r2SCAN+rVV10 predicts that SnGa2MgAs4 in No. 121 (T = 300 K) has a wavenumber below which modes carry 50% of the heat in a polycrystal with 100 nm grains of 62 1/cm and a wavenumber below which modes carry 90% of the heat in a polycrystal with 100 nm grains of 145 1/cm.